Calculated properties

Within HSE06, MoTi3CN [Amm2] is found to have a unit cell volume (Z = 2) of 147.8 Å³ and a volume per atom of 12.31 Å³.